Calculated properties

At the r2SCAN meta-GGA level, Cu2CdGeTeS3 (Cm) (temperature: 600, carriers: holes, doping: 19) shows a thermoelectric power factor (PF) anisotropy ratio, best/worst axis, with hole doping optimized for the best axis (AMSET, T = 600 K) of 2.5, a figure of merit zT at 600 K and optimal hole doping, using an assumed value of κ_l of 0.82, a DP constant for holes of 1.9 eV and an optical dielectric constant (AMSET input) of 9.5.